DFT results

Within r2SCAN, CuInSiS4 (space group I-4, no. 82) is found to have a pressure coefficient of the band gap dE_g/dP of 111 meV/GPa, a calculated V(dE_g/dV) of -5.20 eV, a calculated hydrostatic deformation potential of the lowest direct gap (dE/d ln V) of -3.54 eV and a bulk modulus (K) of 46.9 GPa.